Calculations on Lu$_{2}$Ni$_{2}$O$_{7}$ (space group Fd$\bar{3}$m, cubic) with r2SCAN+U yield a conventional cell volume of 910.8 Å³, a number of atoms in the cell of 88 and a volume per atom of 10.35 Å³.
Calculations on tetragonal silver iodide with optB86b-vdW yield a conventional cell volume of 123.5 Å³ and a number of atoms in the cell of 4.
Calculations on CaVO$_{2}$H (space group P4/mmm, tetragonal) with r2SCAN yield a conventional cell volume of 52.64 Å³, a number of formula units Z of 1 and a volume per atom of 10.53 Å³.
With r2SCAN, we obtain for Ni2Pt3Au (space group P4/mmm) a conventional cell volume (Z = 1) of 85.38 Å³ and a volume per atom of 14.23 Å³.
Calculations on NaBa$_{2}$Sr$_{2}$B$_{3}$N$_{6}$ (space group Fmmm, orthorhombic) with AM05 yield a conventional cell volume (Z = 4) of 906.6 Å³.
Calculations on Ba$_{3}$Ta$_{2}$S$_{7}$ (space group I4/mmm, tetragonal) with r2SCAN+rVV10 yield a conventional cell volume of 586.1 Å³ and a number of formula units Z of 2.
With HSE12s+SOC, we obtain for MgHg3ZnS5 (space group R3m) a conventional cell volume (hexagonal axes) of 715.4 Å³, a number of formula units Z of 3 and a volume per atom of 23.85 Å³.
Calculations on Ti$_{5}$MnFe$_{4}$ (space group P4/mmm, tetragonal) with r2SCAN yield a conventional cell volume (Z = 1) of 127.8 Å³.
Calculations on NbRhSb (space group F$\bar{4}$3m, cubic) with PET-OMat-S (machine-learned potential) yield a conventional cell volume of 241.3 Å³ and a number of formula units Z of 4.
Calculations on SnPbSeTe (space group Pmn2$_{1}$, orthorhombic) with optB88-vdW yield a conventional cell volume (Z = 2) of 271.5 Å³ and a volume per atom of 33.93 Å³.
Calculations on Li$_{13}$Cr$_{5}$O$_{18}$ (space group Fddd, orthorhombic) with r2SCAN+U+rVV10 yield a conventional cell volume (Z = 8) of 2344 Å³.
With r2SCAN, we obtain for Fe$_{4}$Co (space group I4/mmm, tetragonal) a conventional cell volume of 115.4 Å³ and a number of formula units Z of 2.
With MACE-MPA-0 (machine-learned potential), we obtain for Li$_{2}$BaMgAs$_{2}$O$_{8}$ (space group P$\bar{3}$, trigonal) a conventional cell volume of 174.9 Å³ and a number of atoms in the cell of 14.
With PBEsol, we obtain for SrWSe$_{4}$ (space group I4$_{1}$/a, tetragonal) a conventional cell volume (24 atoms) of 694.6 Å³.
With PET-OMat-S (machine-learned potential), we obtain for ZrHf3Si4 (space group Pmmm) a conventional cell volume of 143.1 Å³ and a number of atoms in the cell of 8.
With PET-OMat-S (machine-learned potential), we obtain for DyPd5Ge2 (space group Immm) a conventional cell volume of 278.5 Å³ and a number of formula units Z of 2.